MnZnS$_{2}$ in P3m1, AFM stacking of FM (0001) layers / DFT-PBEsol / maximum site-projected spin moment: 4.233 Bohr magnetons / energy referenced to the solution from a ferromagnetic initial guess: -23.82 meV per Mn atom
TlMnF3 in Pm-3m / TASK / maximum site-projected spin moment: 4.674 Bohr magnetons [observed: ordered moment 4.9 μB (cubic perovskite, for Mn, 4.2 K, neutron diffraction)]
BeZnS2 in I-42d, Cu substituting for Zn, 1 in 8 / DFT (r2SCAN) / maximum site-projected spin moment: 0.366 Bohr magnetons
Mg$_{2}$Sc$_{2}$MoWO$_{8}$ in C2/m, uniaxial [010] strain of +1.5% / DFT (r2SCAN) (remark: not the ground state; doubtful: two programs disagree under PBEsol) / maximum site-projected spin moment: 1.569 Bohr magnetons / energy difference ΔE with respect to the unstrained lattice: 1.745 meV per atom
HfNb2MoO6 in R3 / r2SCAN+D3(BJ) / maximum site-projected spin moment: 0.959 Bohr magnetons
C$_{16}$H$_{24}$Br$_{4}$CuN$_{2}$ in C2, lattice parameters set to C$_{16}$H$_{24}$Cl$_{4}$CuN$_{2}$ values / optB86b-vdW+U / maximum site-projected spin moment: 0.453 Bohr magnetons
Zn$_{2}$CrS$_{4}$ in Fmm2 / DFT (LDA) / maximum site-projected spin moment: 1.982 Bohr magnetons
Ba$_{2}$MnO$_{3}$ in P$\bar{3}$m1 / rMS-RPBEl / maximum site-projected spin moment: 4.546 Bohr magnetons